- La2NiGe2 (C2/m): DFT-r2SCAN L* value 72, CIELAB red-green coordinate a* 0.00, b* 2, chroma (C*_ab) 2
- WNi9Al2 (P4/mmm): DFT-r2SCAN L* value 83, CIELAB red-green coordinate a* 1, b* 2, chroma (C*_ab) 2
- Tb2Ni2In (P4/mbm): DFT-r2SCAN L* value 79, CIELAB red-green coordinate a* 1, b* 2, chroma (C*_ab) 2
- AgZnAl4 (C2/m): DFT-r2SCAN L* value 92, CIELAB red-green coordinate a* 0.00, b* 0.00, chroma (C*_ab) 0.00
- Nb14MoAl (P4/mmm): DFT-r2SCAN L* value 81, CIELAB red-green coordinate a* 5, b* 3, chroma (C*_ab) 5
- Ti5Rh4Cu (P4/mmm): DFT-r2SCAN L* value 69, CIELAB red-green coordinate a* 6, b* -6, chroma (C*_ab) 9
- Pd2SnGe (P2_1/m): DFT-r2SCAN L* value 81, CIELAB red-green coordinate a* 0.00, b* 3, chroma (C*_ab) 3
- BaPdGa3 (I4mm): DFT-r2SCAN L* value 84, CIELAB red-green coordinate a* -1, b* 11, chroma (C*_ab) 11
- NbV4W5 (P4/mmm): DFT-r2SCAN L* value 80, CIELAB red-green coordinate a* 0.00, b* 1, chroma (C*_ab) 1
- SnBiSb2 (R-3m): r2SCAN+rVV10 L* value 97, CIELAB red-green coordinate a* 0.00, b* 0.00, chroma (C*_ab) 0.00
- Sr4Ni3C5 (C2/m): DFT-r2SCAN L* value 65, CIELAB red-green coordinate a* -2, b* 4, chroma (C*_ab) 4
- HfTaMo (I4mm): DFT-r2SCAN L* value 78, CIELAB red-green coordinate a* 0.00, b* 1, chroma (C*_ab) 1
- Pd7InGe2 (I4/mmm): DFT-r2SCAN L* value 81, CIELAB red-green coordinate a* 1, b* 6, chroma (C*_ab) 6
- YZrRh2 (P4/mmm): DFT-r2SCAN L* value 71, CIELAB red-green coordinate a* 5, b* 5, chroma (C*_ab) 7
- Mg6Ir2Pd (P-3m1): DFT-r2SCAN L* value 80, CIELAB red-green coordinate a* 4, b* 8, chroma (C*_ab) 9
- Ta3W4Mo2 (P-3m1): DFT-r2SCAN L* value 80, CIELAB red-green coordinate a* 2, b* 2, chroma (C*_ab) 3